Calculated properties

r2SCAN run on Sc3Zr3MnTe2 (P-62m, #189) finished: abs. cross section per particle volume (small sphere in water, 400–700 nm) = 16 μm²/μm³, abs. cross section per particle volume (small sphere in water, 700–1350 nm) = 5.2 μm²/μm³
r2SCAN run on Ta4Ir5 (I4/mmm, #139) finished: abs. cross section per particle volume (small sphere in water, 400–700 nm) = 7.2 μm²/μm³, abs. cross section per particle volume (small sphere in water, 700–1350 nm) = 3.4 μm²/μm³
r2SCAN run on V2PtGa (P4/mmm, #123) finished: abs. cross section per particle volume (small sphere in water, 400–700 nm) = 13 μm²/μm³, abs. cross section per particle volume (small sphere in water, 700–1350 nm) = 5.2 μm²/μm³
r2SCAN run on Sc3P2 (Pnma, #62) finished: abs. cross section per particle volume (small sphere in water, 400–700 nm) = 13 μm²/μm³, abs. cross section per particle volume (small sphere in water, 700–1350 nm) = 9.7 μm²/μm³
r2SCAN run on MgZrSn (P4/nmm, #129) finished: abs. cross section per particle volume (small sphere in water, 400–700 nm) = 15 μm²/μm³, abs. cross section per particle volume (small sphere in water, 700–1350 nm) = 5.4 μm²/μm³
r2SCAN run on Zr2TiInN (P4/mmm) finished: abs. cross section per particle volume (small sphere in water, 400–700 nm) = 12 μm²/μm³, abs. cross section per particle volume (small sphere in water, 700–1350 nm) = 5.3 μm²/μm³
r2SCAN run on Zr9Mo4Pd (P63/mmc, #194) finished: abs. cross section per particle volume (small sphere in water, 400–700 nm) = 12 μm²/μm³, abs. cross section per particle volume (small sphere in water, 700–1350 nm) = 3.6 μm²/μm³
r2SCAN run on NbRhIrPt (Pmmm, #47) finished: abs. cross section per particle volume (small sphere in water, 400–700 nm) = 6.0 μm²/μm³, abs. cross section per particle volume (small sphere in water, 700–1350 nm) = 2.7 μm²/μm³